Simulation summary

Compound & Symmetry & System & Method & Result \\
\hline
Pb3GeO6 & R-3 & on the lattice of Pb3SnO6 & r2SCAN meta-GGA & mean nearest-neighbor separation 2.112 Å; average distance from the Ge site to its 6 nearest neighbors 1.962 Å \\
Nb$_{2}$Au intermetallic & P4/nmm, tetragonal & (100) facet, film thickness 10.1 Å & r2SCAN meta-GGA & mean nearest-neighbor separation 2.747 Å; film thickness measured between the outermost atomic centers 8.611 Å; shortest interatomic distance 2.650 Å \\
MnCuCo4Sn2 & P4/mmm & +1.5% biaxial strain in the (001) plane, other dimensions held & DFT (PBEsol) & mean nearest-neighbor separation 2.578 Å; shortest Sn–neighbor distance in the first coordination shell 2.575 Å; longest Sn–X distance (X = first-shell neighbor) 2.811 Å \\
In6TeSe2S3 & P3m1 & -3% uniaxial strain along [11-20], other dimensions held & HSE06+D3 & mean nearest-neighbor separation 2.595 Å; shortest In–neighbor distance in the first coordination shell 2.526 Å; longest In–X distance (X = first-shell neighbor) 2.793 Å \\
Pb$_{3}$Se$_{2}$Te & P$\bar{3}$m1, trigonal & (10$\bar{1}$0) facet, film thickness 11.4 Å & HSE06 hybrid DFT & mean nearest-neighbor separation 2.906 Å; film thickness measured between the outermost atomic centers 9.982 Å; shortest interatomic distance 2.786 Å \\
NbFe$_{3}$ intermetallic & Pm$\bar{3}$m, cubic & same cell size and shape as VFe$_{3}$ & DFT (PBEsol) & mean nearest-neighbor separation 2.476 Å; average distance from the Nb site to its 12 nearest neighbors 2.476 Å \\
BaPtSi3 & I4mm & (100) surface, 4.4 Å film & r2SCAN meta-GGA & mean nearest-neighbor separation 2.615 Å; film thickness measured between the outermost atomic centers 3.169 Å; shortest interatomic distance 2.390 Å \\
Sc$_{4}$PtCu$_{2}$Ga intermetallic & R$\bar{3}$m, rhombohedral & (10$\bar{1}$0) facet, film thickness 5.3 Å & r2SCAN meta-GGA & mean nearest-neighbor separation 2.665 Å; film thickness measured between the outermost atomic centers 3.966 Å; shortest interatomic distance 2.544 Å \\
CaCuOSe & P4/nmm, tetragonal & same cell size and shape as CaCuOTe & r2SCAN meta-GGA & mean nearest-neighbor separation 2.313 Å; average distance from the Se site to its 5 nearest neighbors 2.744 Å \\
Ca5As4P4 & C2/m & (010) surface, 18.1 Å film & HSE06 hybrid DFT & mean nearest-neighbor separation 2.499 Å; film thickness measured between the outermost atomic centers 16.20 Å; shortest interatomic distance 2.143 Å \\
CdZn$_{2}$S$_{2}$Te & P3m1, trigonal & (11$\bar{2}$0) facet, film thickness 6.1 Å & HSE06 hybrid DFT & mean nearest-neighbor separation 2.384 Å; film thickness measured between the outermost atomic centers 4.749 Å; shortest interatomic distance 2.266 Å \\
ytterbium magnesium germanide YbMgGe & Pnma, orthorhombic & (100) facet, film thickness 7.2 Å & r2SCAN meta-GGA & mean nearest-neighbor separation 2.835 Å; film thickness measured between the outermost atomic centers 6.544 Å; shortest interatomic distance 2.708 Å \\
Ni2Sn & P63/mmc & (11-20) surface, 8.5 Å film & r2SCAN meta-GGA & mean nearest-neighbor separation 2.510 Å; film thickness measured between the outermost atomic centers 6.844 Å; shortest interatomic distance 2.420 Å \\
YZnAsO & R$\bar{3}$m, rhombohedral & same cell size and shape as YZnPO & DFT (PBEsol) & mean nearest-neighbor separation 2.296 Å; average distance from the As site to its 4 nearest neighbors 2.428 Å \\
MnBGe & P2$_{1}$/m, monoclinic & same cell size and shape as MnBSi & r2SCAN meta-GGA & mean nearest-neighbor separation 1.977 Å; average Ge-site bond length (first coordination sphere) 2.091 Å \\
Ti$_{2}$Cu$_{3}$ intermetallic & I4/mmm, tetragonal & +0.75% shear, axes [001] and [100] & DFT (PBEsol) & mean nearest-neighbor separation 2.568 Å; shortest Ti–neighbor distance in the first coordination shell 2.596 Å; longest Ti–X distance (X = first-shell neighbor) 3.090 Å \\
magnesium mercury zinc telluride MgHgZnTe$_{3}$ & Imm2, orthorhombic & +1.8% shear, axes [010] and [001] & HSE06 hybrid DFT & mean nearest-neighbor separation 2.738 Å; shortest Mg–neighbor distance in the first coordination shell 2.772 Å; longest Mg–X distance (X = first-shell neighbor) 2.793 Å \\
Nb$_{6}$VPd intermetallic & I4/mmm, tetragonal & (100) facet, film thickness 9.1 Å & r2SCAN meta-GGA & mean nearest-neighbor separation 2.694 Å; film thickness measured between the outermost atomic centers 6.809 Å; shortest interatomic distance 2.641 Å \\
indium yttrium selenide InYSe$_{2}$ & C2/c, monoclinic & same cell size and shape as InBiSe$_{2}$ & r2SCAN meta-GGA & mean nearest-neighbor separation 2.876 Å; average distance from the Y site to its 2 nearest neighbors 2.821 Å \\
LiScF4 & I41/a & (001) surface, 7.5 Å film & HSE06 hybrid DFT & mean nearest-neighbor separation 1.923 Å; film thickness measured between the outermost atomic centers 6.885 Å; shortest interatomic distance 1.873 Å \\
Mn2Co3Sn & P-3m1 & on the lattice of Mn2Co3Ge & r2SCAN meta-GGA & mean nearest-neighbor separation 2.402 Å; average distance from the Sn site to its 8 nearest neighbors 2.485 Å \\
L10 NiFe & P4/mmm, tetragonal & +2.4% shear, axes [001] and [100] & r2SCAN meta-GGA & mean nearest-neighbor separation 2.484 Å; shortest Fe–neighbor distance in the first coordination shell 2.484 Å; longest Fe–X distance (X = first-shell neighbor) 2.527 Å \\
YPd$_{5}$Al$_{2}$ intermetallic & I4/mmm, tetragonal & (100) facet, film thickness 10.2 Å & r2SCAN meta-GGA & mean nearest-neighbor separation 2.604 Å; film thickness measured between the outermost atomic centers 8.489 Å; shortest interatomic distance 2.469 Å \\
MoNi$_{2}$ intermetallic & I4/mmm, tetragonal & (001) facet, film thickness 10.7 Å & r2SCAN meta-GGA & mean nearest-neighbor separation 2.532 Å; film thickness measured between the outermost atomic centers 8.982 Å; shortest interatomic distance 2.473 Å \\
Sb$_{4}$O$_{7}$ & P$\bar{1}$, triclinic & same cell size and shape as Bi$_{4}$O$_{7}$ & r2SCAN meta-GGA & mean nearest-neighbor separation 1.999 Å; average Sb-site bond length (first coordination sphere) 2.239 Å \\
HfZr$_{7}$ intermetallic & Immm, orthorhombic & (100)-plane biaxial strain: +2.4%, cell clamped out of plane & r2SCAN meta-GGA & mean nearest-neighbor separation 3.023 Å; shortest Zr–neighbor distance in the first coordination shell 2.989 Å; longest Zr–X distance (X = first-shell neighbor) 3.425 Å \\
calcium lanthanum telluride CaLa$_{2}$Te$_{3}$ & P$\bar{3}$m1, trigonal & +1.8% shear, axes [0001] and [1$\bar{1}$00] & r2SCAN meta-GGA & mean nearest-neighbor separation 3.162 Å; shortest La–neighbor distance in the first coordination shell 3.170 Å; longest La–X distance (X = first-shell neighbor) 3.332 Å \\
K$_{4}$Na$_{2}$PBi & P$\bar{6}$m2, hexagonal & same cell size and shape as K$_{4}$Na$_{2}$AsBi & DFT (PBEsol) & mean nearest-neighbor separation 3.287 Å; average distance from the P site to its 11 nearest neighbors 3.452 Å \\
Y$_{6}$Co$_{4}$NiPd intermetallic & I4/mmm, tetragonal & under uniaxial strain of +2.4% in the [100] direction, other dimensions fixed & r2SCAN meta-GGA & mean nearest-neighbor separation 2.930 Å; shortest Pd–neighbor distance in the first coordination shell 2.972 Å; longest Pd–X distance (X = first-shell neighbor) 3.016 Å \\
magnesium yttrium carbide MgY$_{3}$C & Pm$\bar{3}$m, cubic & same cell size and shape as MgY$_{3}$O & r2SCAN meta-GGA & mean nearest-neighbor separation 2.618 Å; average distance from the C site to its 6 nearest neighbors 2.417 Å \\
indium aluminum arsenide In$_{3}$AlAs$_{4}$ & P3m1, trigonal & (11$\bar{2}$0) facet, film thickness 6.3 Å & HSE06 hybrid DFT & mean nearest-neighbor separation 2.555 Å; film thickness measured between the outermost atomic centers 4.809 Å; shortest interatomic distance 2.413 Å \\
LiLa$_{2}$CuO$_{2}$S$_{2}$ & P$\bar{4}$m2, tetragonal & (100)-plane biaxial strain: +1.6%, cell clamped out of plane & r2SCAN meta-GGA & mean nearest-neighbor separation 2.392 Å; shortest O–neighbor distance in the first coordination shell 2.364 Å; longest O–X distance (X = first-shell neighbor) 2.386 Å \\